{"formula": "Hf2Se3S", "sg": "Cm", "case": "sheet, 2 layers", "xc": "PET-OMat-S+D3(BJ) (machine-learned potential)", "cleavage energy E_cl [J m-2]": 0.4}
{"formula": "AlCl₃ (aluminum chloride)", "sg": "C2/m, monoclinic", "case": "2D sheet, 1L", "xc": "rev-vdW-DF2", "cleavage energy E_cl [J m-2]": 0.2}